DFT results

r2SCAN gives PmMgZn4 (F-43m) (remark: 4f moments left out) a net magnetic moment of 0.00 μB per formula unit.
PBE+U predicts that Pb4CrBi3O13 (R3m) (remark: another spin order may be lower) has a net magnetic moment of 3.00 μB per formula unit.
LDA gives Mg2PtAg (Fm-3m) a net magnetic moment of 0.00 μB per formula unit.
PBE+U gives CaMn3Sn4O12 (Im-3) (remark: other calculations of this phase find no net moment) a net magnetic moment of 5.0 μB per formula unit.
r2SCAN gives Pd3Si2 (P21/m) a net magnetic moment of 0.00 μB per formula unit.
r2SCAN gives Fe3Zn2B (P4132) (remark: the magnetic order is undecided) a net magnetic moment of 6.95 μB per formula unit.
r2SCAN predicts that ZnMnF6 (R-3) has a net magnetic moment of 3.00 μB per formula unit.
r2SCAN predicts that YNi2Si (P63/mmc) has a net magnetic moment of 0.00 μB per formula unit.
r2SCAN+U predicts that GaVO3 (R-3) has a net magnetic moment of 0.00 μB per formula unit.
r2SCAN gives Fe2Ti3O8 (C2/m) (remark: another spin order may be lower) a net magnetic moment of 8.00 μB per formula unit.
r2SCAN predicts that Sr3IrN (Pnma) has a net magnetic moment of 0.00 μB per formula unit.
r2SCAN predicts that ZrFePt2 (P4/mmm) has a net magnetic moment of 2.06 μB per formula unit.